GeSnV<sub>2</sub> (Pmmm); PET-OMat-S (machine-learned potential); volume of the unit cell: 65.41 Å³; number of formula units Z: 1
InLiNbRh (F-43m); rSCAN; unit cell volume (16 atoms): 251.7 Å³
HfO<sub>5</sub>Y<sub>2</sub> (Cmcm); r2SCAN; conventional cell volume (Z = 4): 493.5 Å³
FeNaSe<sub>2</sub> (Fddd); r2SCAN; cell volume V: 6717 Å³; number of formula units Z: 64; volume per atom: 26.24 Å³
HfMo5 (Cmmm); AM05; cell volume (Z = 2): 190.6 Å³
SrMgPd2Hg (I-4m2); PBEsol; volume of the unit cell (Z = 2): 217.8 Å³
CaGeTe<sub>2</sub> (P4/mmm); vdW-DF3-opt2; unit-cell volume: 116.8 Å³; number of formula units Z: 1
Ba<sub>3</sub>Li<sub>2</sub>Lu<sub>2</sub>NaO<sub>9</sub>Y (C222<sub>1</sub>); r²SCAN+rVV10; conventional cell volume (Z = 4): 1040 Å³
TlU3O9 (P6/mmm); r2SCAN; unit-cell volume: 231.8 Å³; number of formula units Z: 1
Zn5S2SeTe2 (Cm); r²SCAN+rVV10; conventional cell volume: 464.1 Å³; number of formula units Z: 2
Al<sub>6</sub>MgZr<sub>7</sub> (P-6m2); r2SCAN; unit cell volume (Z = 1): 274.3 Å³; volume per atom: 19.59 Å³
PRu<sub>2</sub>SiSr (I4mm); PET-OMat-S (machine-learned potential); volume of the conventional unit cell (Z = 2): 182.3 Å³
tetragonal Mn<sub>2</sub>RhSn (I-4m2); r2SCAN; unit cell volume: 125.6 Å³; number of formula units Z: 2
δ′-NbN (P63/mmc); PET-MAD-S 1.6 (machine-learned potential); cell volume (4 atoms): 43.48 Å³
Si<sub>3</sub>Ti<sub>2</sub>V<sub>2</sub> (C2/m); PBEsol; unit-cell volume (Z = 2): 196.6 Å³
CNbPTa (P-6m2); PBE; conventional cell volume (4 atoms): 66.07 Å³